compound; symmetry; case; method; remark; result; measured
Ru4Pt; P6_3/mmc; (10-10) surface plane, 9.4 Å thin film; r2SCAN+rVV10+SOC; -; DOS near EF (about ±0.2 eV) 1.212 states/eV per atom; -
NiSn; Pm-3m; -; GGA-PBEsol; -; "DOS near EF (about ±0.2 eV) 0.554 states/eV per atom; mean carrier speed at the Fermi energy 6.024 10⁵ m/s"; -
NiSe; R-3m; free-standing 2D crystal, number of layers: 3; HSE06+D3(BJ); -; DOS near EF (about ±0.2 eV) 0.542 states/eV per atom; -
LaScPt2Ge2; P-3m1; (10-10) surface plane, 15.1 Å thin film; v2-sregTM; -; DOS near EF (about ±0.2 eV) 0.516 states/eV per atom; -
CuIn2Bi; R3m; -; GGA-PBEsol; -; "DOS near EF (about ±0.2 eV) 0.438 states/eV per atom; mean carrier speed at the Fermi energy 9.190 10⁵ m/s"; -
Ti2Ni3Al; P4/mmm; -; MS-PBEl; -; DOS near EF (about ±0.2 eV) 0.938 states/eV per atom; -
D03 Fe3Al; -; -; SCAN+rVV10; -; "DOS near EF (about ±0.2 eV) 0.987 states/eV per atom; mean carrier speed at the Fermi energy 2.875 10⁵ m/s; spin polarization near the Fermi level -64.40 %; max. atomic spin moment ms 2.556 μ_B"; ordered moment = 2.2 μB (for Fe, Fe site with eight Fe neighbours)
Zr3Te; Pm-3m; constrained to the Ti3Te lattice; r²SCAN; -; "DOS near EF (about ±0.2 eV) 0.975 states/eV per atom; unscreened plasma energy averaged over polarisation directions 6.285 eV; bulk resistivity × MFP, directional mean 6.912 10⁻¹⁶ Ω m²"; -
Hf4MoPd; P4/mmm; -; r2SCAN+SOC; -; DOS near EF (about ±0.2 eV) 1.204 states/eV per atom; -
SrZnIn2Sn; I4mm; (100) surface plane, 7.1 Å thin film; HSE12s; doubtful; DOS near EF (about ±0.2 eV) 0.360 states/eV per atom; -
YGa2; Cmcm; -; r²SCAN; -; DOS near EF (about ±0.2 eV) 0.463 states/eV per atom; -
BaSrCu3O5; Amm2; -; GGA-PBEsol; -; DOS near EF (about ±0.2 eV) 0.328 states/eV per atom; -